{"formula": "MgCuAu₂", "sg": "P4/mmm", "xc": "DFT (r2SCAN)", "Cu 3d orbital occupancy per atom": 9.8, "centre of gravity of the occupied Cu 3d states with respect to the Fermi energy [eV]": -2.69, "Au 5d orbital occupancy per atom": 9.8, "centre of gravity of the occupied Au 5d states with respect to the Fermi energy [eV]": -5.11}
{"formula": "FeNpTiO₆", "sg": "P4₂nm", "xc": "r²SCAN+U", "Fe spin moment magnitude (with SOC) [μB]": 3.53, "Np spin moment magnitude (with SOC) [μB]": 1.07}
{"formula": "h-BN", "sg": "P63/mmc", "case": "Mg on B's site next to a vacancy of N", "xc": "PBE0", "remark": "at or just beyond a band edge in HSE06", "trap level E_t − E_v (+1/+2) [eV]": 0.33, "trap depth E_c − E_t (+1/+2) [eV]": 5.97}
{"formula": "Cs₂PdAu₂(0 1 0) surface", "sg": "Cmce", "case": "slab: large", "xc": "RPBE", "remark": "relaxed again to a b axis 10% longer than its try's", "H adsorption energy (RPBE) [eV]": 0.18}
{"formula": "SrNiRuGa₂", "sg": "I4̄m2", "xc": "DFT (r2SCAN)", "magnitude of e²qQ/h at the Ni site [MHz]": 3.68, "frequency of the uppermost Ni NQR line [MHz]": 1.84, "principal component of the electric field gradient at the ruthenium site [×10²¹ V/m²]": 5.21, "(V_xx − V_yy)/V_zz at the Ru site": 0.00, "magnitude of e²qQ/h at the Ru site [MHz]": 58.0, "frequency of the uppermost Ru NQR line [MHz]": 17.4}
{"formula": "KFe₄F₁₃", "sg": "I4̄", "xc": "DFT (r2SCAN)", "highest spin moment of any atom [μB]": 4.240}
{"formula": "amorphous Al70Nb24La6 oxide", "xc": "r²SCAN+rVV10", "remark": "a learned potential made the glass", "isochoric specific heat capacity from harmonic phonons at 100 K [J/g·K]": 0.202, "isochoric specific heat capacity from harmonic phonons at 150 K [J/g·K]": 0.332, "isochoric specific heat capacity from harmonic phonons at 200 K [J/g·K]": 0.442, "isochoric specific heat capacity from harmonic phonons at 250 K [J/g·K]": 0.531, "isochoric specific heat capacity from harmonic phonons at 300 K [J/g·K]": 0.600, "isochoric specific heat capacity from harmonic phonons at 400 K [J/g·K]": 0.694}
{"formula": "a-In₀.₆Al₀.₂₂Sn₀.₁₈O₁.₅₉", "xc": "r²SCAN with HSE06's shift", "remark": "a learned potential made the glass", "n(633 nm)": 2.037}
{"formula": "TiWN₂(1 1 0) surface", "sg": "P4/mmm", "case": "TiWN₂-terminated, with TiWN₂ beneath", "xc": "DFT (r2SCAN)", "Δz of surface W (positive away from the slab center) [Å]": -0.15, "Δz of surface Ti (positive away from the slab center) [Å]": -0.11}
{"formula": "Na3Al(HPO4)(PO4)(OH)", "sg": "C2/m", "xc": "DFT (r2SCAN)", "√⟨u_a²⟩ of O at 298 K [Å]": 0.097, "b-axis RMS displacement of O at 298 K [Å]": 0.100, "rms thermal displacement of O atoms parallel to c at 298 K [Å]": 0.102}
{"formula": "MgMnF₅", "sg": "P1̄", "xc": "r²SCAN+U shifted to the HSE06 gap", "RI (long-wavelength limit)": 1.47, "optical permittivity ε_opt": 2.16, "refractive index n (λ = 589 nm)": 1.48, "birefringence Δn at long wavelengths": 0.091, "refractive-index anisotropy at 589 nm": 0.097, "ν_d": 53}
{"formula": "Ag₂ZnSnS₄(1 0 1) surface", "sg": "I4̄2m", "case": "Ag-terminated, with S beneath, from the bulk band edges", "xc": "DFT (r2SCAN)", "surface electron affinity [eV]": 5.37}
{"formula": "AcTcO₄F₂", "sg": "P1", "xc": "DFT (r2SCAN)", "electron effective mass m* [m0]": 7.30}
{"formula": "Sc₄SiSb", "sg": "P2₁/m", "xc": "DFT (r2SCAN)", "PDOS(E_F) of scandium 3d orbitals per eV per atom of Sc": 0.87, "PDOS(E_F) of silicon 3p orbitals per eV per atom of Si": 0.079, "PDOS(E_F) of antimony 5s orbitals per eV per atom of Sb": 0.009, "PDOS(E_F) of antimony 5p orbitals per eV per atom of Sb": 0.075}
{"formula": "CuNi₉O₁₀(1 0 3̄) surface", "sg": "P1̄", "case": "CuNi₉O₁₀-terminated, with CuNi₉O₁₀ beneath, from the bulk band edges", "xc": "r²SCAN+U", "surface electron affinity [eV]": 3.60}
{"formula": "MgCo₂Ge₂", "sg": "I4/mmm", "xc": "DFT (r2SCAN)", "E_form [eV atom⁻¹]": -0.09}
{"formula": "Hf₂ZrSnSe₈", "sg": "P3m1", "xc": "r²SCAN+D3(BJ)", "wavenumber of the lowest-lying optical phonon at the Brillouin zone centre (negative if imaginary) [1/cm]": 14.92}
{"formula": "Rb₂AgSc₃F₁₂", "sg": "R3̄m", "xc": "DFT (r2SCAN)", "ab-plane effective electron mass [m0]": 0.77, "electron effective mass along the c axis [m0]": 0.70}
{"formula": "Li₂UW₂O₁₀", "sg": "P1̄", "xc": "hybrid DFT (HSE06)", "calculated smallest direct gap [eV]": 4.63}
{"formula": "Ta₂W₂Al", "sg": "I4/mmm", "xc": "DFT (r2SCAN)", "wavenumber of the lowest-lying optical phonon at the Brillouin zone centre (negative if imaginary) [1/cm]": 98.30}
{"formula": "HfPd₄Al₅", "sg": "P4/mmm", "xc": "DFT (r2SCAN)", "closest Pd–Al contact distance [Å]": 2.64, "closest Hf–Al contact distance [Å]": 2.95}
{"formula": "Ca₂TaWO₆", "sg": "P2₁/c", "xc": "r²SCAN+U", "W spin moment magnitude (with SOC) [μB]": 1.40}
{"formula": "NiPdSn₂", "sg": "Pmc2₁", "xc": "DFT (r2SCAN)", "modulus of rigidity [GPa]": 36, "Young's modulus of elasticity [GPa]": 97}
{"formula": "BaIn2O4", "sg": "Pnma", "xc": "DFT (r2SCAN)", "remark": "without LO-TO splitting", "highest optical phonon frequency at Γ [1/cm]": 554}
{"formula": "Ca₂Au₃", "sg": "P4/mbm", "xc": "DFT (r2SCAN)", "principal component of the electric field gradient at the calcium site [×10²¹ V/m²]": 1.95, "(V_xx − V_yy)/V_zz at the Ca site": 0.24, "magnitude of e²qQ/h at the Ca site [MHz]": 1.92, "frequency of the uppermost Ca NQR line [MHz]": 0.410}
{"formula": "C₆H₁₂F₆N₂OSi", "sg": "P2₁", "xc": "r²SCAN + spin-orbit coupling", "spin splitting of the valence band [meV]": 0.00, "spin splitting Δ_CB [meV]": 0.00}
{"formula": "Nb₉PdAs₇", "sg": "P6̄", "xc": "DFT (r2SCAN)", "absorption cross section per particle volume (C_abs/V) for a small sphere immersed in water, 400 to 700 nm [μm²/μm³]": 13, "absorption cross section per particle volume (C_abs/V) for a small sphere immersed in water, 700 to 1350 nm [μm²/μm³]": 4.7}
{"formula": "MgAg₇Zn₂Sb₂", "sg": "Cmmm", "xc": "DFT (r2SCAN)", "imaginary part of the interband dielectric function at 0.5 eV": 68, "imaginary part of the interband dielectric function at 0.75 eV": 65, "imaginary part of the interband dielectric function at 1 eV": 48, "imaginary part of the interband dielectric function at 1.25 eV": 34, "imaginary part of the interband dielectric function at 1.5 eV": 27, "imaginary part of the interband dielectric function at 2 eV": 22}
{"formula": "C21H19P", "sg": "P1", "xc": "r²SCAN+rVV10", "energy above hull (E_hull) [meV atom⁻¹]": 160, "cohesion energy [eV atom⁻¹]": 5.11, "D_calc [g/cm³]": 1.32}
{"formula": "Y₈CuZn₂", "sg": "C2/m", "xc": "DFT (r2SCAN)", "plasma frequency ω_p [eV]": 1.78, "Fermi velocity v_F (rms) [×10⁵ m/s]": 2.32, "ρ·λ [×10⁻¹⁶ Ω m²]": 38.3, "lowest plasma frequency ω_p [eV]": 1.22, "ω_p,max [eV]": 2.13, "product of bulk resistivity and mean free path (ρ_0λ) along the optimal axis [×10⁻¹⁶ Ω m²]": 27.9}
{"formula": "Ba2Au3Ga", "sg": "Pmm2", "xc": "DFT (r2SCAN)", "optical dielectric constant (real part, 633 nm)": -5.2, "imaginary part of the dielectric constant at a wavelength of 633 nm": 9.3}
{"formula": "AgAlSnS₄", "sg": "I4̄", "xc": "hybrid DFT (HSE06)", "calculated smallest direct gap [eV]": 2.86, "calculated band-gap energy (incl. SOC) [eV]": 2.74, "calculated lowest direct bandgap including spin-orbit interaction [eV]": 2.85}